Calculated properties

## CsCeCr₂O₈ (C2/m)
r²SCAN+U results
shortest Cr–O distance: 1.60 angstrom
shortest Ce–O distance: 2.37 angstrom
shortest Cs–O distance: 3.13 angstrom

## Ba₂CeUS₆ (P2₁/c)
r²SCAN+rVV10 results
shortest U–S distance: 2.61 angstrom
shortest Ce–S distance: 2.78 angstrom
shortest Ba–S distance: 3.14 angstrom

## CrVO3 (P1)
r²SCAN+U results
shortest V–O distance: 1.95 angstrom
shortest Cr–O distance: 1.96 angstrom

## NbRh3 (Pm-3m)
r2SCAN meta-GGA results
shortest Nb–Rh distance: 2.73 angstrom